Simulation summary

Formula  Space group  Theory  Result
MnFePtCo5  Pmmm  DFT-PBE  conventional cell volume 95.54 Å³; number of formula units Z 1
orthorhombic CrB  -  DFT-PBE  conventional cell volume (8 atoms) 66.80 Å³; volume per atom 8.350 Å³
Cs₃H₂F₄I  Amm2  DFT (r2SCAN)  conventional cell volume (20 atoms) 486.6 Å³; volume per atom 24.33 Å³
BaAs2O6  C2/c  DFT (r2SCAN)  conventional cell volume (36 atoms) 514.1 Å³
Ta2S  P4/nmm  r²SCAN+D3(BJ)  conventional cell volume 100.4 Å³; number of atoms in the cell 6; volume per atom 16.74 Å³
CoMn₂Y  Cmcm  DFT (r2SCAN)  conventional cell volume (Z = 4) 282.4 Å³; volume per atom 17.65 Å³
Co₂Mn₅Cr  I4/mmm  DFT (r2SCAN)  conventional cell volume 204.8 Å³; number of formula units Z 2; volume per atom 12.80 Å³
4H-SiC  -  DFT (LDA)  conventional cell volume (8 atoms) 81.90 Å³; volume per atom 10.24 Å³
KPd2Br4Cl  Cc  r²SCAN+rVV10  conventional cell volume (32 atoms) 904.0 Å³; volume per atom 28.25 Å³
PbAuPd₂  P4/mmm  DFT (r2SCAN)  conventional cell volume (Z = 1) 71.28 Å³
Au₂Sr₂PSb  Amm2  rev-vdW-DF2  conventional cell volume 313.1 Å³; number of formula units Z 2
HfRhPtAu  Pmmm  r²SCAN+SOC  conventional cell volume (Z = 1) 64.49 Å³; volume per atom 16.12 Å³
Pb₄CdTe₅  I4/mmm  DFT-PBEsol  conventional cell volume 644.1 Å³; number of atoms in the cell 20
Ga₃NiAg₂La₃  P-62m  DFT (r2SCAN)  conventional cell volume 202.0 Å³; number of atoms in the cell 9
ZnCu₂O₂  P1  DFT (r2SCAN)  conventional cell volume 246.2 Å³; number of atoms in the cell 20
zinc-blende HgSe  -  DFT-PBE  conventional cell volume (Z = 4) 245.8 Å³; volume per atom 30.72 Å³
RuCr  Pm-3m  DFT-PBEsol  conventional cell volume 25.50 Å³; number of atoms in the cell 2
Ca₂Sr₂Sb₂Te  I4/mmm  DFT (LDA)  conventional cell volume (14 atoms) 505.6 Å³
In₃As₂Sb  P31m  PET-OMat-S (machine-learned potential)  conventional cell volume 382.8 Å³; number of atoms in the cell 12
TiZrSe₄  P2/m  PBE+D3(BJ)  conventional cell volume (6 atoms) 134.2 Å³
Zr₃HfS₈  P-42m  DFT-PBE  conventional cell volume (12 atoms) 247.4 Å³
Ga₄SrBaO₈  P-31m  r²SCAN+D4  conventional cell volume (14 atoms) 202.1 Å³; volume per atom 14.43 Å³
SnPbCl₂F₂  Pmn2₁  r²SCAN+rVV10  conventional cell volume (12 atoms) 244.6 Å³
InPGe  P6₃/mmc  r²SCAN+D3(BJ)  conventional cell volume 131.6 Å³; number of formula units Z 2